Simulation summary

formula; symmetry; functional; cell volume V (Z = 4) [Å³]
CGe₃; Imm2; HSE06; 274.0